Computed values

LiCuAl2S4 (I-4, no. 82) was studied in HSE06, where its electron effective mass equals 0.41 m_e. ZnGaAsS (R3m, no. 160) was studied in r2SCAN, where its electron effective mass equals 0.14 m_e. C8H7BrO2 (P-1) (at 2 GPa) was studied in r2SCAN+D4, where its electron effective mass equals 5.38 m_e. Within rSCAN, LuSeCl (F-43m, no. 216) is found to have an electron effective mass of 0.49 m_e. Ac2NbVO6 (R-3, no. 148) was studied in r2SCAN+U, where its electron effective mass equals 1.60 m_e. In3SeCl7 (P3m1, no. 156) was studied in r2SCAN+rVV10, where its electron effective mass equals 0.43 m_e. BiAlB2O6 (C2) (+2.25% shear strain between [100] and [010]) was studied in PBEsol, where its electron effective mass equals 0.86 m_e. Within HSE06, MgMnCr4Se8 (F-43m, no. 216) is found to have an electron effective mass of 0.51 m_e. K3ErY2Se6 (C2/m, no. 12) was studied in r2SCAN+rVV10, where its electron effective mass equals 0.53 m_e. NaNpSeS (R3m, no. 160) was studied in r2SCAN+rVV10, where its electron effective mass equals 0.57 m_e. ZnCrO3 (C2/c) was studied in r2SCAN+U, where its electron effective mass equals 6.50 m_e. Within r2SCAN+rVV10, Ba3UVS6 (R-3c, no. 167) is found to have an electron effective mass of 2.60 m_e. CaAl2Si2-type BaMg2As2 was studied in r2SCAN+rVV10, where its electron effective mass equals 0.40 m_e. Hg3Mg5S7Se (P3m1) (-1% biaxial strain in the (0001) plane) was studied in r2SCAN, where its electron effective mass equals 0.20 m_e. Within HSE06, K5AgO2S (P4/mmm) is found to have an electron effective mass of 0.63 m_e. Na2HoYSe4 (P2/m, no. 10) was studied in r2SCAN+rVV10, where its electron effective mass equals 0.53 m_e.